## kesterite copper zinc silicon selenide
r2SCAN meta-GGA results
one-dimensional r.m.s. amplitude of vibration of copper atoms at 0 K: 0.053 angstrom
one-dimensional r.m.s. amplitude of vibration of zinc atoms at 0 K: 0.049 angstrom
one-dimensional r.m.s. amplitude of vibration of silicon atoms at 0 K: 0.048 angstrom
one-dimensional r.m.s. amplitude of vibration of selenium atoms at 0 K: 0.042 angstrom

## sodium strontium ruthenium oxide NaSr3RuO6 (R-3c)
r2SCAN meta-GGA results
one-dimensional r.m.s. amplitude of vibration of sodium atoms at 0 K: 0.059 angstrom
one-dimensional r.m.s. amplitude of vibration of strontium atoms at 0 K: 0.039 angstrom
one-dimensional r.m.s. amplitude of vibration of ruthenium atoms at 0 K: 0.030 angstrom
one-dimensional r.m.s. amplitude of vibration of oxygen atoms at 0 K: 0.057 angstrom

## GaSb3(PO4)6 (R3)
r2SCAN meta-GGA results
one-dimensional r.m.s. amplitude of vibration of gallium atoms at 0 K: 0.037 angstrom
one-dimensional r.m.s. amplitude of vibration of antimony atoms at 0 K: 0.029 angstrom
one-dimensional r.m.s. amplitude of vibration of phosphorus atoms at 0 K: 0.038 angstrom
one-dimensional r.m.s. amplitude of vibration of oxygen atoms at 0 K: 0.059 angstrom

## gamma′-Ni3Al (Pm-3m)
r2SCAN meta-GGA results
one-dimensional r.m.s. amplitude of vibration of nickel atoms at 0 K: 0.039 angstrom
one-dimensional r.m.s. amplitude of vibration of aluminum atoms at 0 K: 0.048 angstrom

## yttrium indium selenide YInSe2 (R-3m)
r²SCAN+rVV10 results
one-dimensional r.m.s. amplitude of vibration of yttrium atoms at 0 K: 0.041 angstrom
one-dimensional r.m.s. amplitude of vibration of indium atoms at 0 K: 0.057 angstrom
one-dimensional r.m.s. amplitude of vibration of selenium atoms at 0 K: 0.045 angstrom

## rutile-type vanadium(II) fluoride
r²SCAN+U results
one-dimensional r.m.s. amplitude of vibration of vanadium atoms at 0 K: 0.041 angstrom
one-dimensional r.m.s. amplitude of vibration of fluorine atoms at 0 K: 0.063 angstrom

## BaY2PdO5 (P4/mbm)
r2SCAN meta-GGA results
one-dimensional r.m.s. amplitude of vibration of barium atoms at 0 K: 0.037 angstrom
one-dimensional r.m.s. amplitude of vibration of yttrium atoms at 0 K: 0.035 angstrom
one-dimensional r.m.s. amplitude of vibration of palladium atoms at 0 K: 0.031 angstrom
one-dimensional r.m.s. amplitude of vibration of oxygen atoms at 0 K: 0.060 angstrom

## β-indium monoselenide
r²SCAN+rVV10 results
one-dimensional r.m.s. amplitude of vibration of indium atoms at 0 K: 0.043 angstrom
one-dimensional r.m.s. amplitude of vibration of selenium atoms at 0 K: 0.045 angstrom

## CeHf3O8 (P-1)
r2SCAN meta-GGA results
one-dimensional r.m.s. amplitude of vibration of cerium atoms at 0 K: 0.030 angstrom
one-dimensional r.m.s. amplitude of vibration of hafnium atoms at 0 K: 0.028 angstrom
one-dimensional r.m.s. amplitude of vibration of oxygen atoms at 0 K: 0.055 angstrom

## Sr5Mn5O13 (P4/m)
r²SCAN+U results
one-dimensional r.m.s. amplitude of vibration of strontium atoms at 0 K: 0.039 angstrom
one-dimensional r.m.s. amplitude of vibration of manganese atoms at 0 K: 0.035 angstrom
one-dimensional r.m.s. amplitude of vibration of oxygen atoms at 0 K: 0.058 angstrom

## vacancy-ordered double perovskite rubidium hexachloropalladate (Fm-3m)
r²SCAN+rVV10 results
one-dimensional r.m.s. amplitude of vibration of rubidium atoms at 0 K: 0.055 angstrom
one-dimensional r.m.s. amplitude of vibration of palladium atoms at 0 K: 0.039 angstrom
one-dimensional r.m.s. amplitude of vibration of chlorine atoms at 0 K: 0.062 angstrom

## lutetium pyrosilicate (P4_32_12)
r2SCAN meta-GGA results
one-dimensional r.m.s. amplitude of vibration of lutetium atoms at 0 K: 0.029 angstrom
one-dimensional r.m.s. amplitude of vibration of silicon atoms at 0 K: 0.039 angstrom
one-dimensional r.m.s. amplitude of vibration of oxygen atoms at 0 K: 0.054 angstrom

## lanthanum nickel gallium sulfide La3NiGaS7 (P6_3)
r2SCAN meta-GGA results
one-dimensional r.m.s. amplitude of vibration of lanthanum atoms at 0 K: 0.038 angstrom
one-dimensional r.m.s. amplitude of vibration of nickel atoms at 0 K: 0.048 angstrom
one-dimensional r.m.s. amplitude of vibration of gallium atoms at 0 K: 0.043 angstrom
one-dimensional r.m.s. amplitude of vibration of sulfur atoms at 0 K: 0.053 angstrom

## schafarzikite-type NiSb2O4
r²SCAN+U results
one-dimensional r.m.s. amplitude of vibration of nickel atoms at 0 K: 0.041 angstrom
one-dimensional r.m.s. amplitude of vibration of antimony atoms at 0 K: 0.037 angstrom
one-dimensional r.m.s. amplitude of vibration of oxygen atoms at 0 K: 0.060 angstrom

## Cu3B7O13Br (F-43c)
r2SCAN meta-GGA results
one-dimensional r.m.s. amplitude of vibration of copper atoms at 0 K: 0.048 angstrom
one-dimensional r.m.s. amplitude of vibration of boron atoms at 0 K: 0.050 angstrom
one-dimensional r.m.s. amplitude of vibration of oxygen atoms at 0 K: 0.048 angstrom
one-dimensional r.m.s. amplitude of vibration of bromine atoms at 0 K: 0.051 angstrom

## nickel rhodium sulfide NiRh2S4 (Fd-3m)
r2SCAN meta-GGA results
one-dimensional r.m.s. amplitude of vibration of nickel atoms at 0 K: 0.042 angstrom
one-dimensional r.m.s. amplitude of vibration of rhodium atoms at 0 K: 0.035 angstrom
one-dimensional r.m.s. amplitude of vibration of sulfur atoms at 0 K: 0.046 angstrom

## RhSbS (Pca2_1)
r2SCAN meta-GGA results
one-dimensional r.m.s. amplitude of vibration of rhodium atoms at 0 K: 0.032 angstrom
one-dimensional r.m.s. amplitude of vibration of antimony atoms at 0 K: 0.031 angstrom
one-dimensional r.m.s. amplitude of vibration of sulfur atoms at 0 K: 0.044 angstrom

## Al2GeO5 (Cmcm)
r2SCAN meta-GGA results
one-dimensional r.m.s. amplitude of vibration of aluminum atoms at 0 K: 0.043 angstrom
one-dimensional r.m.s. amplitude of vibration of germanium atoms at 0 K: 0.033 angstrom
one-dimensional r.m.s. amplitude of vibration of oxygen atoms at 0 K: 0.052 angstrom

## yttrium copper sulfide YCu3S3 (R-3)
r2SCAN meta-GGA results
one-dimensional r.m.s. amplitude of vibration of yttrium atoms at 0 K: 0.039 angstrom
one-dimensional r.m.s. amplitude of vibration of copper atoms at 0 K: 0.054 angstrom
one-dimensional r.m.s. amplitude of vibration of sulfur atoms at 0 K: 0.049 angstrom

## ZrGeSe3S (Cmc2_1)
r²SCAN+rVV10 results
one-dimensional r.m.s. amplitude of vibration of zirconium atoms at 0 K: 0.037 angstrom
one-dimensional r.m.s. amplitude of vibration of germanium atoms at 0 K: 0.042 angstrom
one-dimensional r.m.s. amplitude of vibration of selenium atoms at 0 K: 0.043 angstrom
one-dimensional r.m.s. amplitude of vibration of sulfur atoms at 0 K: 0.054 angstrom

## MnSnTe2 (R-3m)
r²SCAN+rVV10 results
one-dimensional r.m.s. amplitude of vibration of manganese atoms at 0 K: 0.054 angstrom
one-dimensional r.m.s. amplitude of vibration of tin atoms at 0 K: 0.045 angstrom
one-dimensional r.m.s. amplitude of vibration of tellurium atoms at 0 K: 0.041 angstrom

## lithium gold sulfide LiAuS (Fddd)
r2SCAN meta-GGA results
one-dimensional r.m.s. amplitude of vibration of lithium atoms at 0 K: 0.102 angstrom
one-dimensional r.m.s. amplitude of vibration of gold atoms at 0 K: 0.042 angstrom
one-dimensional r.m.s. amplitude of vibration of sulfur atoms at 0 K: 0.056 angstrom

## cubic sodium chlorate
r2SCAN meta-GGA results
one-dimensional r.m.s. amplitude of vibration of sodium atoms at 0 K: 0.071 angstrom
one-dimensional r.m.s. amplitude of vibration of chlorine atoms at 0 K: 0.051 angstrom
one-dimensional r.m.s. amplitude of vibration of oxygen atoms at 0 K: 0.074 angstrom

## U3O8(OH)2 (P-1)
r2SCAN meta-GGA results
one-dimensional r.m.s. amplitude of vibration of uranium atoms at 0 K: 0.028 angstrom
one-dimensional r.m.s. amplitude of vibration of oxygen atoms at 0 K: 0.065 angstrom
one-dimensional r.m.s. amplitude of vibration of hydrogen atoms at 0 K: 0.153 angstrom